TaV$_2$Fe$_3$ (P4/mmm, tetragonal)
functional: r²SCAN
electronic density of states N(E$_F$) with SO coupling: 0.69 per eV per atom
cohesive energy with SOC: 5.14 eV per atom